Computed values

Ag$_5$(PO$_4$)Te in P4/nmm, No. 129
functional: r2SCAN
conduction-band Fröhlich electron–phonon coupling constant: 1.05
stabilisation energy of the electron polaron: 26 meV
polaronic electron mass: 0.34 mₑ
Frohlich coupling strength for holes: 1.67
polaron binding energy for holes: 41 meV
effective mass of the hole polaron: 0.77 mₑ

Pt$_5$Pd$_3$ in R$\bar{3}$m, No. 166
functional: EAM (force field)
remark: without LO-TO splitting
ω$_{max}$(Γ): 222 cm⁻¹

Ca$_2$Co$_2$SiC in Immm, No. 71
functional: r2SCAN
mean atoms-in-molecules (AIM) charge on Ca: 1.39 e
mean atoms-in-molecules (AIM) charge on Co: -0.52 e
mean atoms-in-molecules (AIM) charge on Si: -0.40 e
mean atoms-in-molecules (AIM) charge on C: -1.34 e

MgCuAl in Cmcm
functional: r2SCAN
mean Bader basin volume V$_{Bader}$ of Mg: 6.7 Å3
mean Bader basin volume V$_{Bader}$ of Cu: 27.4 Å3
mean Bader basin volume V$_{Bader}$ of Al: 14.7 Å3

As$_2$Se$_5$ in Ama2, No. 40
functional: r2SCAN+rVV10
formation energy: -0.06 eV/atom

AlSb0.891P0.109 in F-43m, random alloy
functional: r2SCAN+rVV10
enthalpy of mixing: 19.7 meV/atom
Ω (regular solution model): 0.404 eV per shared site
density: 4.11 g cm⁻³
volume expansion relative to Vegard's rule: -0.3 %

YCuSnSe2S in Cmcm
functional: r2SCAN
hole eff. mass (b direction): 0.73 mₑ
hole effective mass along a: 1.2 mₑ
c-axis hole effective mass: 2.4 mₑ

Mn in P4132
functional: r2SCAN
bulk modulus B$_0$: 69 GPa
measured: Mn (α, I-43m): bulk modulus 120 GPa

La$_2$Fe$_2$Ni$_{15}$ in R$\bar{3}$m, No. 166
functional: r2SCAN+SOC
spin magnetization: 0.63 T

Sc7CrB16 in P6/mmm
functional: PBEsol
density: 3.96 g cm⁻³
energy above the convex hull of competing phases: 11 meV/atom
D(E$_F$): 0.23 per eV per atom

SrI$_2$ in R$\bar{3}$m, No. 166
functional: rVV10
lowest ω$_{opt}$(Γ) (< 0 if imaginary): 70.73 cm⁻¹

Fe(SeO$_3$)F in P2$_1$/c, No. 14, (0 1 0) surface plane, terminated by F (out of O$_2$F), with half a plane of Fe, Se, O, O$_2$F, 2 O (out of O$_2$F) and O beneath
functional: r2SCAN+U
change in distance of the outermost F atoms from the slab midplane on relaxation: -0.22 angstrom

Mn$_{22}$FeC$_6$ in Fm$\bar{3}$m, No. 225
functional: r2SCAN
NN Mn–C separation: 2.08 angstrom
Mn–Mn nearest-neighbor distance: 2.45 angstrom
NN Mn–Fe separation: 2.56 angstrom

ordered Cd$_{0.75}$Zn$_{0.25}$Te in R3m, No. 160
functional: PBEsol
reciprocal of the direction-averaged inverse hole effective mass: 0.148 mₑ
Voigt–Reuss–Hill shear modulus: 15.64 GPa
VRH-averaged elastic modulus E: 41.82 GPa
single-crystal elastic constant C11: 66.31 GPa
single-crystal elastic constant C12: 31.46 GPa

Y$_4$ZnIn$_3$ in P4/mmm, No. 123
functional: r2SCAN
mean atoms-in-molecules (AIM) charge on Y: 1.42 e
mean atoms-in-molecules (AIM) charge on Zn: -1.42 e
mean atoms-in-molecules (AIM) charge on In: -1.42 e

cubic strontium oxide (100) covered by tetragonal iridium oxide (110)
functional: r2SCAN+rVV10
shortest interatomic distance across the interface: 1.94 angstrom
interfacial dipole shift: 2.79 eV